Calculated properties

Within r2SCAN+SOC, tetragonal scheelite bismuth orthovanadate is found to have a hole conductivity effective mass (directional harmonic mean) of 1.166 m_e.